PBEsol+DMFT run on hcp Ru (space group P63/mmc), -0.8% biaxial strain in the (0001) plane finished: linear specific heat coefficient γ = 2.179 mJ/(mol K²); vs experiment: unstrained Ru (P63/mmc): Sommerfeld coefficient = 2.95 mJ/(mol K²)
PBEsol+DMFT run on BaGe3Rh (space group Fmm2) finished: linear specific heat coefficient γ = 4.385 mJ/(mol K²)
PBEsol+DMFT run on AlHfRu2 (space group R-3m) finished: linear specific heat coefficient γ = 9.084 mJ/(mol K²)
PBEsol+DMFT run on GaVZn (space group P63/mmc), under 3 GPa finished: linear specific heat coefficient γ = 26.595 mJ/(mol K²)
PBEsol+DMFT run on SiTaTi (space group P4/nmm) finished: linear specific heat coefficient γ = 4.842 mJ/(mol K²)
PBEsol+DMFT run on MgNi2Zr (space group P4/mmm) finished: linear specific heat coefficient γ = 7.340 mJ/(mol K²)
PBEsol+DMFT run on Cu4PtRh3 (space group P2/m) finished: linear specific heat coefficient γ = 18.696 mJ/(mol K²)
PBEsol+DMFT run on NbCr3CN3 (space group P3m1) finished: linear specific heat coefficient γ = 14.400 mJ/(mol K²)
PBEsol+DMFT run on LaNiAs2 (space group P4/nmm) finished: linear specific heat coefficient γ = 8.580 mJ/(mol K²)
PBEsol+DMFT run on NiAu3 (space group I4/mmm) finished: linear specific heat coefficient γ = 9.956 mJ/(mol K²)
PBEsol+DMFT run on Fe6SiSnGe (space group P-6) finished: linear specific heat coefficient γ = 306.18 mJ/(mol K²)
PBEsol+DMFT run on FeMg6Ge2 (space group P-62m), -4.5% biaxial strain in the (11-20) plane finished: linear specific heat coefficient γ = 97.65 mJ/(mol K²)
PBEsol+DMFT run on WTi2Si6 (space group C222), on the lattice of WMo2Si6 finished: linear specific heat coefficient γ = 6.579 mJ/(mol K²)
PBEsol+DMFT run on GaInNi6 (space group P4/mmm) finished: linear specific heat coefficient γ = 48.144 mJ/(mol K²)
PBEsol+DMFT run on InN2Ti4Zn (space group P-6m2) finished: linear specific heat coefficient γ = 12.648 mJ/(mol K²)
PBEsol+DMFT run on A15 PtV3 (space group Pm-3n) finished: linear specific heat coefficient γ = 22.076 mJ/(mol K²)
PBEsol+DMFT run on Se6SnTi2 (space group P-31m), under 2 GPa finished: linear specific heat coefficient γ = 5.319 mJ/(mol K²)
PBEsol+DMFT run on Co2LaRh (space group R-3m) finished: linear specific heat coefficient γ = 51.28 mJ/(mol K²)
PBEsol+DMFT run on Co3Mo3Pt2 (space group Pmm2) finished: linear specific heat coefficient γ = 71.144 mJ/(mol K²)
PBEsol+DMFT run on NbPt3Zn2 (space group P4/mmm) finished: linear specific heat coefficient γ = 5.214 mJ/(mol K²)
PBEsol+DMFT run on Ti2MnPt2CoAl2 (space group P-4m2) finished: linear specific heat coefficient γ = 21.432 mJ/(mol K²)
PBEsol+DMFT run on CoPd5 (space group P-62m) finished: linear specific heat coefficient γ = 115.50 mJ/(mol K²)
PBEsol+DMFT run on Al3Hf3NiPt2 (space group P-62m), (10-10) slab, slab thickness = 6.1 Å finished: linear specific heat coefficient γ = 20.781 mJ/(mol K²)
PBEsol+DMFT run on AlC2Nb6Sn (space group Fm-3m) finished: linear specific heat coefficient γ = 47.03 mJ/(mol K²)
PBEsol+DMFT run on Pd2Pt5Zn (space group I4/mmm), -2.4% isotropic strain within the (100) plane finished: linear specific heat coefficient γ = 15.800 mJ/(mol K²)
PBEsol+DMFT run on NiSbSe4 (space group C2/m), under 2 GPa finished: linear specific heat coefficient γ = 11.922 mJ/(mol K²)
PBEsol+DMFT run on Cu2GaO4V (space group P-6m2), lattice fixed to that of Cu2AlGaO4 finished: linear specific heat coefficient γ = 38.016 mJ/(mol K²)
PBEsol+DMFT run on Mo2GaC (space group P-6m2), +2.25% shear strain between [1-100] and [11-20] finished: linear specific heat coefficient γ = 6.760 mJ/(mol K²)
PBEsol+DMFT run on Cr2Ta (space group Fd-3m), +0.75% isotropic strain within the (111) plane finished: linear specific heat coefficient γ = 8.676 mJ/(mol K²)
PBEsol+DMFT run on GeSiTi2 (space group Pmmm) finished: linear specific heat coefficient γ = 6.444 mJ/(mol K²)
PBEsol+DMFT run on CrW2 (space group I4/mmm) finished: linear specific heat coefficient γ = 4.275 mJ/(mol K²)
PBEsol+DMFT run on Ru6SiZn (space group P4/mmm), lattice fixed to that of Fe6ZnSi finished: linear specific heat coefficient γ = 25.992 mJ/(mol K²)